When B₂NSb (P3m1) is calculated with DFT (PBE), the unit cell volume (4 atoms) is 48.74 Å³. We ran r²SCAN+rVV10 on C₈H₂₄Cl₆N₂Re (Fm-3m) and found that its unit cell volume (Z = 4) is 2129 Å³ and its volume per atom is 12.98 Å³. When La5Sb2Te (P4/mmm) is calculated with r2SCAN meta-GGA, the unit cell volume (Z = 1) is 269.3 Å³. We ran r2SCAN meta-GGA on Ra₂Y₂O₅ (Pbam) and found that its unit cell volume is 335.3 Å³ and its number of formula units Z is 2. We ran r2SCAN meta-GGA on TiSn2O6 (P-31m) and found that its unit cell volume is 101.4 Å³, its number of formula units Z is 1 and its volume per atom is 11.27 Å³. We ran HSE06 hybrid DFT on K₄InBr₄Cl (I4/m) and found that its unit cell volume (20 atoms) is 725.6 Å³. We ran DFT (PBEsol) on K₂AuH₅ (I4mm) and found that its unit cell volume (16 atoms) is 269.9 Å³. When chalcopyrite silver aluminum ditelluride is calculated with BEEF-vdW, the unit cell volume (16 atoms) is 515.0 Å³. We ran DFT (PBEsol) on BaMgTl₃ (I-4m2) and found that its unit cell volume is 304.4 Å³, its number of atoms in the cell is 10 and its volume per atom is 30.44 Å³. We ran DFT (PBEsol) on niobium(III) nitride (I4₁md) and found that its unit cell volume (Z = 4) is 85.31 Å³ and its volume per atom is 10.66 Å³. When Li₂FeGeO₄ (I2₁2₁2₁) is calculated with r²SCAN+U, the unit cell volume (Z = 4) is 370.9 Å³ and the volume per atom is 11.59 Å³. When Hf₄WN₅ (I4/mmm) is calculated with PET-MAD-S 1.6 (machine-learned potential), the unit cell volume (20 atoms) is 226.5 Å³. We ran r²SCAN+rVV10 on α-germanium(II) sulfide and found that its unit cell volume (Z = 4) is 168.5 Å³ and its volume per atom is 21.06 Å³. We ran DFT (PBEsol) on BaHOCl (P63mc) and found that its unit cell volume is 169.7 Å³ and its number of atoms in the cell is 8. When BiSbTe₃ (C2) is calculated with PET-MAD-S 1.6 (machine-learned potential) (remark: doubtful: it relaxed to a cell whose proportions differ from the given one's by over 8%), the unit cell volume (20 atoms) is 748.0 Å³ and the volume per atom is 37.40 Å³. We ran r²SCAN+rVV10 on TlBH4 (P4/nmm) and found that its unit cell volume is 136.0 Å³ and its number of formula units Z is 2. We ran DFT (PBEsol) on VFeCoGa (F-43m) and found that its unit cell volume is 181.7 Å³ and its number of atoms in the cell is 16. We ran vdW-DF2 on diantimony pentoxide (C2/c) and found that its unit cell volume (Z = 4) is 357.0 Å³ and its volume per atom is 12.75 Å³. When Hg₄AgAl₃ (P4/mmm) is calculated with AM05, the unit cell volume (8 atoms) is 147.0 Å³ and the volume per atom is 18.38 Å³. We ran r2SCAN meta-GGA on HfZrSi2O8 (Pm) and found that its unit cell volume is 128.3 Å³, its number of atoms in the cell is 12 and its volume per atom is 10.69 Å³. When LaVSi₃ (P6₃/mmc) is calculated with DFT (PBE), the unit cell volume is 179.9 Å³ and the number of formula units Z is 2. We ran optPBE-vdW on C₁₂H₄F₄Cl₂O₂ (P-1) and found that its unit cell volume is 302.4 Å³ and its number of formula units Z is 1. We ran r2SCAN meta-GGA on full-Heusler Ni₂ZrSn and found that its unit cell volume is 245.8 Å³, its number of atoms in the cell is 16 and its volume per atom is 15.36 Å³. When Pt3Al2 (C2/m) is calculated with DFT (PBE), the unit cell volume is 297.0 Å³ and the number of formula units Z is 4. When ordered Cs₁.₅Rb₀.₅PbSi (P-42c) is calculated with HSE06 hybrid DFT, the unit cell volume (64 atoms) is 2886 Å³. We ran DFT (PBEsol) on Si₂GeO₆ (C222) and found that its unit cell volume is 263.8 Å³, its number of formula units Z is 2 and its volume per atom is 14.66 Å³. We ran rev-vdW-DF2 on MgGeO₂ (P4/nmm) and found that its unit cell volume (8 atoms) is 107.6 Å³. We ran DFT (PBEsol) on FePSe (P2₁/c) and found that its unit cell volume (12 atoms) is 168.2 Å³ and its volume per atom is 14.02 Å³. We ran r²SCAN+rVV10 on InAsTe3 (P21/m) and found that its unit cell volume (Z = 2) is 300.9 Å³. When Al2TaNbO8 (Cm) is calculated with SevenNet-l3i5+D3(BJ) (machine-learned potential), the unit cell volume is 287.7 Å³, the number of atoms in the cell is 24 and the volume per atom is 11.99 Å³. We ran r²SCAN+rVV10 on Rb₂ZrSnTe₄ (C2/c) and found that its unit cell volume (Z = 4) is 1206 Å³. When BiP9 (P21/m) is calculated with r2SCAN meta-GGA, the unit cell volume (20 atoms) is 498.4 Å³.